First-principles data

P-aurous bromide
functional: r2SCAN+rVV10
magnetic moment: 0.00 μB per formula unit